First-principles data

Crystal; Space group; Case; Functional; Remark; Result
Ni5CuAl4; P4/mmm, tetragonal; -; MACE-MPA-0 (machine-learned potential); -; formation energy -0.54 eV/atom
CsNdTe2; R-3m, rhombohedral; conduction electrons; r²SCAN with spin–orbit coupling; -; "Seebeck coefficient at 600 K and a carrier concentration of 1e+18 cm⁻³ -613 μV K⁻¹; Seebeck coefficient at 600 K and a carrier concentration of 1e+19 cm⁻³ -416 μV K⁻¹; Seebeck coefficient at 600 K and a carrier concentration of 1e+20 cm⁻³ -225 μV K⁻¹; Seebeck coefficient at 600 K and a carrier concentration of 1e+21 cm⁻³ -79 μV K⁻¹"
ZnZrNb2O8; P2, monoclinic; vacant O site, Wyckoff 2e, x = 0.28, y = 0.8, z = 0.81; r²SCAN with HSE06 band edges; further charges may be stable; "(+2/+1) level relative to the valence band maximum 3.59 eV; (+2/+1) level's depth below the conduction band minimum 1.26 eV; (+1/0) level relative to the valence band maximum 3.72 eV; (+1/0) level's depth below the conduction band minimum 1.14 eV"
pyrochlore Y2Ge2O7; Fd-3m, cubic; -; the study of doping limits (r²SCAN, against HSE06's band edges); -; p-type dopability limit above the valence band edge 1.31 eV
Sc2NbSi2; P4/mbm, tetragonal; -; r2SCAN; metallic, and in good metals electrons carry most of the heat; "electronic heat conductivity λ_e at 300 K by the Wiedemann–Franz–Lorenz law 17 W/m-K; ratio of bulk modulus to shear modulus 1.34; compressional wave velocity 7.28 km/s; transverse acoustic velocity 4.45 km/s; Debye-averaged speed of sound 4.92 km/s; θ_Debye 557 K; glass limit of κ_lat 1.3 W/m-K"
RbReO2F4; P-421m; -; r²SCAN+rVV10 shifted to the HSE06 gap; -; "threshold energy for direct absorption of 1 per micrometer 5.11 eV; computed absorption onset energy minus bandgap 0.01 eV; threshold energy for direct absorption of 10 per micrometer 6.06 eV; α_direct at λ = 589 nm 0.00 per μm; photovoltaic efficiency limit of a 0.5 μm film from direct optical transitions 0.0 %"
Ca2BiIrO6; P2_1/c, monoclinic; -; r2SCAN; -; formation energy -1.92 eV/atom
RhNiAg4; Pmmm, orthorhombic; with the lattice vectors of RhPdAg4; SevenNet-0 (machine-learned potential); -; lowest ω_opt(Γ) (< 0 if imaginary) 25.08 cm^-1
Na2Ca3Cl8; C2/m, monoclinic; -; r²SCAN+rVV10; -; "convex hull distance ΔE_hull 34 meV atom⁻¹; cohesive energy of the solid 4.06 eV/atom; crystal density 2.10 g/cc"
Au6In; R-3, rhombohedral; -; r2SCAN; -; computed bandgap energy 0.00 eV
ordered In0.5Ga0.5I; R-3m, rhombohedral; -; r²SCAN+rVV10; -; ΔE(VB1–VB2) 2.11 eV
NOF3; Cc, monoclinic; -; r²SCAN+rVV10; -; net magnetic moment μ 0.00 μB per atom
Nb6MoFe; I4/mmm; -; r2SCAN; metallic, and in good metals electrons carry most of the heat; "ratio of bulk modulus to shear modulus 3.08; compressional wave velocity 5.51 km/s; transverse acoustic velocity 2.62 km/s; Debye-averaged speed of sound 2.95 km/s; θ_Debye 342 K; glass limit of κ_lat 0.91 W/m-K"
Ni8BAs2; C2/m; -; r2SCAN; -; "reflectivity for light of wavelength 450 nm 49 %; reflectivity for light of wavelength 550 nm 52 %; reflectivity for light of wavelength 633 nm 54 %; reflectivity for light of wavelength 650 nm 55 %"
ferroelectric CsH2PO4; -; -; r2SCAN; -; "root-mean-square displacement of Cs along one axis at 0 K 0.051 Å; root-mean-square displacement of H along one axis at 0 K 0.126 Å; root-mean-square displacement of P along one axis at 0 K 0.052 Å; root-mean-square displacement of O along one axis at 0 K 0.077 Å"
VCo3Pd2; P-62m; j: 0.0, double counting: fixed, bands: pbesol, kelvin: 600; PBEsol+DMFT at 600 K with J = 0 eV and a fixed double counting, paramagnetic; -; "E_g (DMFT, paramagnetic) 0.0 eV; DMFT mass enhancement 1.53; DMFT Sommerfeld coefficient C_el/T per formula unit 31.3 mJ/(mol K²); DMFT long-time local moment along one axis in the paramagnetic state, maximum over sites 0.23 μB; largest instantaneous local magnetic moment along one axis from DMFT 1.59 μB"